Simulation summary

With r2SCAN+rVV10 with HSE06 band edges, we obtain for S vacancy in ZrTiS4 (C2/m) (site 4i at 0.12 0 0.77) (remark: further charges may be stable) a ZPL energy for hole capture by the +1 charge state of 0.93 eV, a structural relaxation energy after a defect of charge +1 captures a hole of 0.26 eV, an average phonon energy for hole capture in charge state +1 of 33 meV, a HR factor S, lower limit (h⁺ capture, charge state +1) of 7.8, a classical barrier ΔEb for non-radiative hole capture in the +1 charge state of 0.43 eV and a free-to-bound emission peak (radiative hole capture, initial q = +1) of 0.67 eV. With r2SCAN with HSE06 band edges, we obtain for N on O's site in Y4Ti3GeO14 (R-3m) (site 18h at 0.14 0.86 0.69) a zero-phonon line energy E_ZPL for capture of an electron by the defect with charge 0 of 3.04 eV and a ⟨ħω⟩ (e⁻ capture, initial q = 0) of 60 meV. Calculations on interstitial H in wolframite-type GaTaO4 (P2/c) with r2SCAN with HSE06 band edges (remark: further charges may be stable) yield a ZPL energy for hole capture by the 0 charge state of 4.52 eV, a structural relaxation energy after a defect of charge 0 captures a hole of 1.05 eV, an average phonon energy for hole capture in charge state 0 of 70 meV, a HR factor S, lower limit (h⁺ capture, charge state 0) of 15.0, a classical barrier ΔEb for non-radiative hole capture in the 0 charge state of 2.85 eV and a free-to-bound emission peak (radiative hole capture, initial q = 0) of 3.47 eV. With r2SCAN+rVV10 with HSE06 band edges, we obtain for a Sc_i center in S2 Sc2 Te1 (Immm, orthorhombic) (remark: further charges may be stable) a zero-phonon line energy E_ZPL for capture of an electron by the defect with charge +3 of 0.77 eV, a Franck–Condon shift for electron capture at charge +3 of 0.11 eV, a peak emission energy Eem for electron capture at charge +3 (if radiative) of 0.66 eV and a photoluminescence linewidth at 300 K for recombination of a conduction-band electron with the defect in charge state +3 of 0.18 eV. With HSE06, we obtain for B vacancy in B4C (Cm) (site 2a at 0.69 0 0.81) (remark: further charges may be stable) a zero-phonon line energy E_ZPL for capture of an electron by the defect with charge 0 of 2.64 eV, a Franck–Condon shift for electron capture at charge 0 of 0.74 eV, a ⟨ħω⟩ (e⁻ capture, initial q = 0) of 44 meV, a lower-bound estimate of the Huang–Rhys parameter S for electron trapping in charge state 0 of 16.8, a classical CC-diagram barrier to nonradiative electron trapping by a defect of charge 0 of 1.21 eV and a peak emission energy Eem for electron capture at charge 0 (if radiative) of 1.90 eV. Calculations on a Co_Mo center in Mo1 O6 Te1 (R-3, rhombohedral) with r2SCAN with HSE06 band edges (remark: further charges may be stable) yield a ZPL energy for hole capture by the -2 charge state of 1.52 eV, a structural relaxation energy after a defect of charge -2 captures a hole of 0.40 eV, an average phonon energy for hole capture in charge state -2 of 75 meV, a HR factor S, lower limit (h⁺ capture, charge state -2) of 5.3, a classical barrier ΔEb for non-radiative hole capture in the -2 charge state of 0.80 eV and a free-to-bound emission peak (radiative hole capture, initial q = -2) of 1.12 eV. With r2SCAN with HSE06 band edges, we obtain for a F_O center in Cd1 K2 O6 Se2 (R-3m, rhombohedral) a zero-phonon line energy E_ZPL for capture of an electron by the defect with charge +1 of 3.01 eV, a Franck–Condon shift for electron capture at charge +1 of 1.96 eV, a ⟨ħω⟩ (e⁻ capture, initial q = +1) of 55 meV, a lower-bound estimate of the Huang–Rhys parameter S for electron trapping in charge state +1 of 35.6, a classical CC-diagram barrier to nonradiative electron trapping by a defect of charge +1 of 0.14 eV and a peak emission energy Eem for electron capture at charge +1 (if radiative) of 1.05 eV. Calculations on a Zr_Y center in Bi1 O3 Y3 (C2/m, monoclinic) (atomic position 4i: 0.13, 0, 0.9) with r2SCAN with HSE06 band edges (remark: further charges may be stable) yield a ZPL energy for hole capture by the -3 charge state of 0.36 eV, a structural relaxation energy after a defect of charge -3 captures a hole of 0.21 eV, an average phonon energy for hole capture in charge state -3 of 19 meV and a classical barrier ΔEb for non-radiative hole capture in the -3 charge state of 0.02 eV. Calculations on a Mg_Lu center in B5 Lu3 O12 (Pmna, orthorhombic) (atomic position 8i: 0.14, 0.0, 0.31) with r2SCAN with HSE06 band edges (remark: further charges may be stable) yield a zero-phonon line energy E_ZPL for capture of an electron by the defect with charge 0 of 5.79 eV, a Franck–Condon shift for electron capture at charge 0 of 1.34 eV, a ⟨ħω⟩ (e⁻ capture, initial q = 0) of 92 meV, a lower-bound estimate of the Huang–Rhys parameter S for electron trapping in charge state 0 of 14.6, a classical CC-diagram barrier to nonradiative electron trapping by a defect of charge 0 of 3.68 eV and a peak emission energy Eem for electron capture at charge 0 (if radiative) of 4.45 eV. Calculations on a H_i center in Cd1 N3 O6 Tl1 (R3, rhombohedral) with r2SCAN with HSE06 band edges yield a ZPL energy for hole capture by the 0 charge state of 1.96 eV, a structural relaxation energy after a defect of charge 0 captures a hole of 1.37 eV, an average phonon energy for hole capture in charge state 0 of 89 meV and a classical barrier ΔEb for non-radiative hole capture in the 0 charge state of 0.06 eV. With r2SCAN+rVV10 with HSE06 band edges, we obtain for an In_Cd center in CdCON2H4Cl2 (P-1, triclinic) (remark: further charges may be stable) a ZPL energy for hole capture by the -1 charge state of 3.37 eV, a structural relaxation energy after a defect of charge -1 captures a hole of 1.29 eV, an average phonon energy for hole capture in charge state -1 of 42 meV, a HR factor S, lower limit (h⁺ capture, charge state -1) of 30.6, a classical barrier ΔEb for non-radiative hole capture in the -1 charge state of 0.84 eV and a free-to-bound emission peak (radiative hole capture, initial q = -1) of 2.09 eV. Calculations on a S_Si center in Ag1 La3 S7 Si1 (P6_3, hexagonal) with r2SCAN with HSE06 band edges yield a ZPL energy for hole capture by the -1 charge state of 1.67 eV, a structural relaxation energy after a defect of charge -1 captures a hole of 0.81 eV, an average phonon energy for hole capture in charge state -1 of 13 meV, a HR factor S, lower limit (h⁺ capture, charge state -1) of 60.9, a classical barrier ΔEb for non-radiative hole capture in the -1 charge state of 0.22 eV and a free-to-bound emission peak (radiative hole capture, initial q = -1) of 0.85 eV. Calculations on a V_In center in Ca1 In2 S4 (Cccm, orthorhombic) with r2SCAN with HSE06 band edges yield a zero-phonon line energy E_ZPL for capture of an electron by the defect with charge -2 of 1.39 eV, a Franck–Condon shift for electron capture at charge -2 of 0.63 eV, a ⟨ħω⟩ (e⁻ capture, initial q = -2) of 21 meV, a lower-bound estimate of the Huang–Rhys parameter S for electron trapping in charge state -2 of 30.0, a classical CC-diagram barrier to nonradiative electron trapping by a defect of charge -2 of 0.23 eV and a peak emission energy Eem for electron capture at charge -2 (if radiative) of 0.76 eV. Calculations on interstitial Se in BiCuPdSe3 (P212121) with r2SCAN with HSE06 band edges yield a zero-phonon line energy E_ZPL for capture of an electron by the defect with charge +1 of 0.56 eV and a Franck–Condon shift for electron capture at charge +1 of 0.34 eV. With r2SCAN+rVV10 with HSE06 band edges, we obtain for an Al_Li center in Al1 H8 Li1 N4 (P2_1/c, monoclinic) (remark: further charges may be stable) a ZPL energy for hole capture by the +1 charge state of 3.25 eV, a structural relaxation energy after a defect of charge +1 captures a hole of 1.59 eV, an average phonon energy for hole capture in charge state +1 of 70 meV, a HR factor S, lower limit (h⁺ capture, charge state +1) of 22.9, a classical barrier ΔEb for non-radiative hole capture in the +1 charge state of 0.43 eV and a free-to-bound emission peak (radiative hole capture, initial q = +1) of 1.66 eV. Calculations on a V_Sm center in Na1 Se2 Sm1 (R-3m, rhombohedral) with r2SCAN+rVV10 with HSE06 band edges (remark: further charges may be stable) yield a zero-phonon line energy E_ZPL for capture of an electron by the defect with charge +1 of 1.33 eV, a Franck–Condon shift for electron capture at charge +1 of 1.24 eV, a ⟨ħω⟩ (e⁻ capture, initial q = +1) of 10 meV, a lower-bound estimate of the Huang–Rhys parameter S for electron trapping in charge state +1 of 126.7 and a classical CC-diagram barrier to nonradiative electron trapping by a defect of charge +1 of 0.00 eV. Calculations on a Ba_In center in Ga1 In1 O4 Zn1 (R3m, rhombohedral) with HSE06 (remark: further charges may be stable) yield a zero-phonon line energy E_ZPL for capture of an electron by the defect with charge 0 of 2.50 eV, a Franck–Condon shift for electron capture at charge 0 of 0.84 eV, a ⟨ħω⟩ (e⁻ capture, initial q = 0) of 45 meV, a lower-bound estimate of the Huang–Rhys parameter S for electron trapping in charge state 0 of 18.9, a classical CC-diagram barrier to nonradiative electron trapping by a defect of charge 0 of 0.81 eV and a peak emission energy Eem for electron capture at charge 0 (if radiative) of 1.65 eV. Calculations on a S_N center in Ba4 N4 Ti1 (P-1, triclinic) (atomic position 2i: 0.08, 0.64, 0.14) with r2SCAN with HSE06 band edges (remark: further charges may be stable) yield a ZPL energy for hole capture by the 0 charge state of 1.28 eV, a structural relaxation energy after a defect of charge 0 captures a hole of 0.38 eV, an average phonon energy for hole capture in charge state 0 of 33 meV and a free-to-bound emission peak (radiative hole capture, initial q = 0) of 0.90 eV. Calculations on an O_As center in As2 Ir1 Rh1 Ti2 (Pm, monoclinic) (Wyckoff position 1a (0.37, 0, 0.12)) with r2SCAN with HSE06 band edges (remark: further charges may be stable) yield a ZPL energy for hole capture by the -2 charge state of 0.99 eV, a structural relaxation energy after a defect of charge -2 captures a hole of 0.15 eV, an average phonon energy for hole capture in charge state -2 of 29 meV, a classical barrier ΔEb for non-radiative hole capture in the -2 charge state of 1.20 eV, a free-to-bound emission peak (radiative hole capture, initial q = -2) of 0.85 eV and a FWHM at 300 K of the luminescence from hole capture by a centre of charge -2 of 0.22 eV. Calculations on Cl on O's site in Sr(NO3)2 (Pa-3) with r2SCAN with HSE06 band edges yield a ZPL energy for hole capture by the -1 charge state of 3.01 eV, a structural relaxation energy after a defect of charge -1 captures a hole of 1.40 eV, an average phonon energy for hole capture in charge state -1 of 58 meV, a HR factor S, lower limit (h⁺ capture, charge state -1) of 23.9, a classical barrier ΔEb for non-radiative hole capture in the -1 charge state of 0.47 eV and a free-to-bound emission peak (radiative hole capture, initial q = -1) of 1.62 eV. With r2SCAN with HSE06 band edges, we obtain for Sb on W's site in WO3 (P-421m) (remark: The perfect crystal gains by a distortion that a defect or a carrier set off in another calculation, so it is probably unstable at 0 K, and these numbers are for the undistorted form) a zero-phonon line energy E_ZPL for capture of an electron by the defect with charge 0 of 1.78 eV, a Franck–Condon shift for electron capture at charge 0 of 1.08 eV, a ⟨ħω⟩ (e⁻ capture, initial q = 0) of 56 meV, a lower-bound estimate of the Huang–Rhys parameter S for electron trapping in charge state 0 of 19.5, a classical CC-diagram barrier to nonradiative electron trapping by a defect of charge 0 of 0.11 eV and a peak emission energy Eem for electron capture at charge 0 (if radiative) of 0.70 eV. With HSE06, we obtain for a Si_N center in alpha-Si3N4 (Wyckoff position 2a (0, 0, 0.29)) (remark: further charges may be stable) a ZPL energy for hole capture by the -1 charge state of 4.30 eV, a structural relaxation energy after a defect of charge -1 captures a hole of 0.80 eV, an average phonon energy for hole capture in charge state -1 of 88 meV, a HR factor S, lower limit (h⁺ capture, charge state -1) of 9.1, a classical barrier ΔEb for non-radiative hole capture in the -1 charge state of 3.84 eV and a free-to-bound emission peak (radiative hole capture, initial q = -1) of 3.50 eV. With r2SCAN with HSE06 band edges, we obtain for Cr on Mg's site in Bi2MgO6 (P42/mnm) (remark: further charges may be stable) a zero-phonon line energy E_ZPL for capture of an electron by the defect with charge +3 of 0.58 eV, a Franck–Condon shift for electron capture at charge +3 of 0.45 eV, a ⟨ħω⟩ (e⁻ capture, initial q = +3) of 69 meV, a lower-bound estimate of the Huang–Rhys parameter S for electron trapping in charge state +3 of 6.5 and a classical CC-diagram barrier to nonradiative electron trapping by a defect of charge +3 of 0.01 eV. With r2SCAN with HSE06 band edges, we obtain for a Li_i center in orthorhombic-I ZrO2 (Pbca, orthorhombic) (remark: further charges may be stable) a ZPL energy for hole capture by the 0 charge state of 4.91 eV, a structural relaxation energy after a defect of charge 0 captures a hole of 0.71 eV, an average phonon energy for hole capture in charge state 0 of 70 meV, a HR factor S, lower limit (h⁺ capture, charge state 0) of 10.2, a classical barrier ΔEb for non-radiative hole capture in the 0 charge state of 6.16 eV and a free-to-bound emission peak (radiative hole capture, initial q = 0) of 4.20 eV. With r2SCAN with HSE06 band edges, we obtain for a Nb_Ti center in O4 Sn1 Ti1 (Cm, monoclinic) (Wyckoff position 2a (0.34, 0, 0.82)) (remark: further charges may be stable) a ZPL energy for hole capture by the 0 charge state of 3.04 eV, a structural relaxation energy after a defect of charge 0 captures a hole of 0.75 eV, an average phonon energy for hole capture in charge state 0 of 74 meV, a HR factor S, lower limit (h⁺ capture, charge state 0) of 10.1, a classical barrier ΔEb for non-radiative hole capture in the 0 charge state of 1.74 eV and a free-to-bound emission peak (radiative hole capture, initial q = 0) of 2.29 eV. Calculations on Ni on Ag's site in Ag3NSeO3 (R3c) with r2SCAN with HSE06 band edges yield a ZPL energy for hole capture by the 0 charge state of 1.37 eV, a structural relaxation energy after a defect of charge 0 captures a hole of 0.55 eV, an average phonon energy for hole capture in charge state 0 of 26 meV, a classical barrier ΔEb for non-radiative hole capture in the 0 charge state of 0.31 eV, a free-to-bound emission peak (radiative hole capture, initial q = 0) of 0.82 eV and a FWHM at 300 K of the luminescence from hole capture by a centre of charge 0 of 0.41 eV. With r2SCAN with HSE06 band edges, we obtain for a Ge_Ca center in wollastonite-type CaGeO3 (atomic position 2i: 0.26, 0.43, 0.71) (remark: further charges may be stable) a ZPL energy for hole capture by the +1 charge state of 2.90 eV and an average phonon energy for hole capture in charge state +1 of 52 meV. Calculations on Ir vacancy in IrSiS (P21/c) with r2SCAN with HSE06 band edges yield a zero-phonon line energy E_ZPL for capture of an electron by the defect with charge +1 of 1.02 eV, a Franck–Condon shift for electron capture at charge +1 of 0.31 eV, a ⟨ħω⟩ (e⁻ capture, initial q = +1) of 35 meV, a lower-bound estimate of the Huang–Rhys parameter S for electron trapping in charge state +1 of 8.9, a classical CC-diagram barrier to nonradiative electron trapping by a defect of charge +1 of 0.40 eV and a peak emission energy Eem for electron capture at charge +1 (if radiative) of 0.71 eV. Calculations on a V_Sb center in Pt1 Sb1 Si1 (Pbca, orthorhombic) with r2SCAN with HSE06 band edges yield a ZPL energy for hole capture by the 0 charge state of 0.23 eV, a structural relaxation energy after a defect of charge 0 captures a hole of 0.04 eV, a free-to-bound emission peak (radiative hole capture, initial q = 0) of 0.18 eV and a FWHM at 300 K of the luminescence from hole capture by a centre of charge 0 of 0.11 eV. With r2SCAN with HSE06 band edges, we obtain for a Mg_Ga center in β-Ga2Se3 (Wyckoff position 4a (0, 0.09, 0)) (remark: further charges may be stable) a zero-phonon line energy E_ZPL for capture of an electron by the defect with charge 0 of 1.57 eV, a Franck–Condon shift for electron capture at charge 0 of 0.27 eV, a ⟨ħω⟩ (e⁻ capture, initial q = 0) of 30 meV, a lower-bound estimate of the Huang–Rhys parameter S for electron trapping in charge state 0 of 9.2, a classical CC-diagram barrier to nonradiative electron trapping by a defect of charge 0 of 1.52 eV and a peak emission energy Eem for electron capture at charge 0 (if radiative) of 1.29 eV. Calculations on a Co_In center in Ca3 In2 O12 Si3 (Ia-3d, cubic) with r2SCAN with HSE06 band edges (remark: further charges may be stable) yield a ZPL energy for hole capture by the -1 charge state of 2.88 eV, a structural relaxation energy after a defect of charge -1 captures a hole of 0.86 eV, an average phonon energy for hole capture in charge state -1 of 79 meV, a HR factor S, lower limit (h⁺ capture, charge state -1) of 10.9, a classical barrier ΔEb for non-radiative hole capture in the -1 charge state of 1.19 eV and a free-to-bound emission peak (radiative hole capture, initial q = -1) of 2.02 eV. With r2SCAN with HSE06 band edges, we obtain for an Al_Ge center in scheelite-type ZrGeO4 a zero-phonon line energy E_ZPL for capture of an electron by the defect with charge 0 of 4.72 eV, a ⟨ħω⟩ (e⁻ capture, initial q = 0) of 57 meV, a lower-bound estimate of the Huang–Rhys parameter S for electron trapping in charge state 0 of 20.1, a classical CC-diagram barrier to nonradiative electron trapping by a defect of charge 0 of 2.77 eV and a peak emission energy Eem for electron capture at charge 0 (if radiative) of 3.57 eV.